Simulation summary

At the PBEsol level, cubic PtRhAl2 in Fm-3m, no. 225 shows an electronic density of states near the Fermi level (within about 0.2 eV) of 0.635 states/eV per atom and a mean Fermi velocity ⟨v_F⟩ of 4.873 10⁵ m/s.
At the LDA level, ZrTaSi2 in P21/m shows an electronic density of states near the Fermi level (within about 0.2 eV) of 0.453 states/eV per atom.
At the LDA level, tetragonal CaIn2Sb in P4/mmm, no. 123 (at 3 GPa) shows an electronic density of states near the Fermi level (within about 0.2 eV) of 0.434 states/eV per atom.
At the WC level, orthorhombic cobalt monoboride in Pnma, no. 62 (-1.6% biaxial strain in the (001) plane) shows an electronic density of states near the Fermi level (within about 0.2 eV) of 0.184 states/eV per atom.
At the rMS-RPBEl level, hexagonal titanium(IV) carbide in P6_3/mmc, no. 194 (at 8 GPa) shows an electronic density of states near the Fermi level (within about 0.2 eV) of 0.244 states/eV per atom and a mean Fermi velocity ⟨v_F⟩ of 4.506 10⁵ m/s.
At the PBEsol level, orthorhombic KLaAs in Imm2, no. 44 shows an electronic density of states near the Fermi level (within about 0.2 eV) of 0.641 states/eV per atom.
According to rMS-RPBEl, a (100) thin film of ScNiC2 (about 8 Å thick, with Cu for the outermost Ni) has an electronic density of states near the Fermi level (within about 0.2 eV) of 0.480 states/eV per atom, a DOS spin polarization near E_F of 27.92 % and a highest spin moment of any atom of 0.184 μB.
At the HSE06 level, W2VC3 in Cm shows an electronic density of states near the Fermi level (within about 0.2 eV) of 0.459 states/eV per atom.
According to PBEsol, tetragonal CuFeBi in P4/nmm, no. 129 (+0.8% uniaxial strain along [001]) has an electronic density of states near the Fermi level (within about 0.2 eV) of 0.404 states/eV per atom, a DOS spin polarization near E_F of -8.29 %, a highest spin moment of any atom of 2.477 μB, an atomic orbital magnetic moment (most magnetic element) of 0.115 μB, an elastic strain energy of 0.199 meV/atom and a uniaxial stress (+ tensile, − compressive) of 0.608 GPa.
According to AM05, orthorhombic Ti2IrSi2 in Immm, no. 71 has an electronic density of states near the Fermi level (within about 0.2 eV) of 0.791 states/eV per atom.
At the r2SCAN+rVV10 level, tetragonal Y3Ru2Pt in P4/mmm, no. 123 (on the lattice of Y3Ru2Ni) shows an electronic density of states near the Fermi level (within about 0.2 eV) of 0.353 states/eV per atom.
According to r²SCAN, cubic YAg5 in F-43m, no. 216 has an electronic density of states near the Fermi level (within about 0.2 eV) of 0.562 states/eV per atom.
According to HSE06, tetragonal Nb5In in P4/mmm, no. 123 has an electronic density of states near the Fermi level (within about 0.2 eV) of 0.682 states/eV per atom.
According to HSE06, tetragonal Ni7GaAs2 in I4/mmm, no. 139 (+2% biaxial strain in the (001) plane) has an electronic density of states near the Fermi level (within about 0.2 eV) of 0.277 states/eV per atom.
At the rVV10 level, orthorhombic NbPt2 in Immm, no. 71 (-0.8% biaxial strain in the (001) plane) shows an electronic density of states near the Fermi level (within about 0.2 eV) of 0.578 states/eV per atom, a mean Fermi velocity ⟨v_F⟩ of 5.867 10⁵ m/s, an elastic strain energy of 2.953 meV/atom and an avg. in-plane stress (+ = tension) of -3.487 GPa.
According to GFN1-xTB (tight binding), monoclinic ordered Ge0.5Si1.5C3 in Cm, no. 8 (remark: doubtful: it relaxed to a cell whose proportions differ from the given one's by over 8%) has an electronic density of states near the Fermi level (within about 0.2 eV) of 0.374 states/eV per atom, a Voigt–Reuss–Hill shear modulus of 89.94 GPa, a VRH Young's modulus of 229.3 GPa, a Hill-averaged Poisson ratio of 0.275, a polycrystalline longitudinal sound velocity of 8.948 km s⁻¹ and a polycrystalline transverse sound velocity of 4.986 km s⁻¹.
At the HSE06 level, the tetragonal Sc2BiO2(101) surface in I4/mmm, no. 139 (7.0 Å film) (remark: doubtful) shows an electronic density of states near the Fermi level (within about 0.2 eV) of 0.184 states/eV per atom.
According to PBEsol, monoclinic Y2Fe2CSi2 in C2/m, no. 12 (at 4.5 GPa) has an electronic density of states near the Fermi level (within about 0.2 eV) of 0.458 states/eV per atom.
According to LDA, rhombohedral AlPt2Zn2Ga2 in R-3m, no. 166 has an electronic density of states near the Fermi level (within about 0.2 eV) of 0.312 states/eV per atom.
According to r2SCAN+SOC, the orthorhombic LaY4P5(001) surface in Immm, no. 71 (10.0 Å film) has an electronic density of states near the Fermi level (within about 0.2 eV) of 0.208 states/eV per atom.
At the PBEsol level, orthorhombic AlSn3Cu2 in Fmm2, no. 42 (-1.2% uniaxial strain along [010]) shows an electronic density of states near the Fermi level (within about 0.2 eV) of 0.361 states/eV per atom, an elastic strain energy of 0.864 meV/atom and a uniaxial stress (+ tensile, − compressive) of -1.142 GPa.
According to rev-vdW-DF2, trigonal Ti2SnS3Se3 in P3m1, no. 156 has an electronic density of states near the Fermi level (within about 0.2 eV) of 0.202 states/eV per atom.
At the LAK level, Zr3FeRh2 in P4/mmm shows an electronic density of states near the Fermi level (within about 0.2 eV) of 0.755 states/eV per atom, a DOS spin polarization near E_F of 13.15 % and a highest spin moment of any atom of 2.249 μB.
According to LDA, Mg2Ge2Se3Te3 in Cm (-2% biaxial strain in the (001) plane) has an electronic density of states near the Fermi level (within about 0.2 eV) of 0.167 states/eV per atom.